First-principles data

## BaSc2Sb2 (I4/mmm)
r2SCAN+rVV10 results
permittivity at 633 nm (ε1): 9.4
permittivity at 633 nm (ε2): 9.2

## tetragonal BaInGeF (#129)
r2SCAN+rVV10 results
permittivity at 633 nm (ε1): 28
permittivity at 633 nm (ε2): 9.7